## CuAgAl12 (C2/m, #12)
PET-OMAD-S (machine-learned potential) results
cell volume V: 441.6 Å³
number of atoms in the cell: 28
volume per atom: 15.77 Å³

## Na12Co5Sn31 (C2)
DFT-r2SCAN results
cell volume V (96 atoms): 2672 Å³
volume per atom: 27.83 Å³

## C5H4O2N2 (P21/m)
r²SCAN+rVV10 results
cell volume V (26 atoms): 243.6 Å³

## CuAg3Br4 (P-43m, #215)
GFN1-xTB (tight binding) results
cell volume V: 237.1 Å³
number of formula units Z: 1
volume per atom: 29.64 Å³

## Pb2Nb2O3(SeO3)4 (C2/c, #15)
DFT-r2SCAN results
cell volume V (Z = 4): 1448 Å³

## Pt4In (P4/mmm, #123)
DFT-r2SCAN results
cell volume V (Z = 4): 320.0 Å³
volume per atom: 16.00 Å³

## 2H delafossite silver aluminate
DFT-PBEsol results
cell volume V (8 atoms): 87.68 Å³

## ordered CdS0.5Se0.5 (P3m1, #156)
DFT-r2SCAN results
cell volume V: 108.8 Å³
number of atoms in the cell: 4

## CuHfN2 (I41/amd, #141)
PET-OMat-S (machine-learned potential) results
cell volume V (16 atoms): 185.2 Å³

## PrSbTe (P4/nmm, #129)
r²SCAN+rVV10 results
cell volume V: 181.4 Å³
number of atoms in the cell: 6

## galena (PbS) (Fm-3m)
WC results
cell volume V: 204.9 Å³
number of formula units Z: 4

## CaIn7Sn (P3m1, #156)
DFT-r2SCAN results
cell volume V (9 atoms): 241.5 Å³
volume per atom: 26.83 Å³

## Lu4SnC2P (P-6m2, #187)
PET-OMat-S (machine-learned potential) results
cell volume V (Z = 1): 157.0 Å³

## boron sulfide (Cc, #9)
DFT-r2SCAN results
cell volume V: 285.2 Å³
number of formula units Z: 4

## La6MgAg (I4/mmm, #139)
DFT-r2SCAN results
cell volume V (16 atoms): 546.9 Å³
volume per atom: 34.18 Å³

## ZrIr (Pmma)
DFT-PBEsol results
cell volume V: 69.32 Å³
number of formula units Z: 2

## Sn2Si8GeC (Cm, #8)
B3LYP results
cell volume V (Z = 2): 509.7 Å³
volume per atom: 21.24 Å³

## ordered Cd0.5Zn0.5S (Pmc21, #26)
DFT (LDA) results
cell volume V: 172.0 Å³
number of atoms in the cell: 8

## Co3Si (P63/mmc, #194)
DFT-PBE results
cell volume V (8 atoms): 83.76 Å³

## HgBe4Se5 (Cc, #9)
r²SCAN+rVV10 results
cell volume V: 760.4 Å³
number of formula units Z: 4
volume per atom: 19.01 Å³

## TiSiC2 (R3m)
DFT-PBE results
cell volume V (hexagonal axes, Z = 3): 142.6 Å³
volume per atom: 11.89 Å³

## IrRhPd2 (C2/m)
DFT-PBEsol results
cell volume V: 112.8 Å³
number of atoms in the cell: 8

## CuNCO (Cm)
r²SCAN+rVV10 results
cell volume V: 399.5 Å³
number of atoms in the cell: 32
volume per atom: 12.49 Å³

## CeNi4B (P6/mmm)
DFT-r2SCAN results
cell volume V (Z = 2): 148.2 Å³

## PAt3 (R-3, #148)
r²SCAN+D3(BJ) results
cell volume V (hexagonal axes): 985.0 Å³
number of atoms in the cell: 24

## Sr10Co2Fe3Mo5O30 (P-1, #2)
r²SCAN+U results
cell volume V: 622.5 Å³
number of atoms in the cell: 50

## calcium fluoride (Pnma, #62)
DFT-PBEsol results
cell volume V (12 atoms): 146.6 Å³

## KSrZrNbO6 (F-43m)
LAK results
cell volume V (Z = 4): 551.6 Å³
volume per atom: 13.79 Å³

## Nb2PdPtGe2 (Pmc21, #26)
DFT (LDA) results
cell volume V (Z = 2): 186.1 Å³

## antimony sulfide (R-3m, #166)
DFT (LDA) results
cell volume V (hexagonal axes): 340.2 Å³
number of atoms in the cell: 15
volume per atom: 22.68 Å³

## rocksalt cadmium telluride
PBE+D3(BJ) results
cell volume V: 218.9 Å³
number of formula units Z: 4

## BaAgBi (P63/mmc)
DFT-r2SCAN results
cell volume V (6 atoms): 201.2 Å³
volume per atom: 33.53 Å³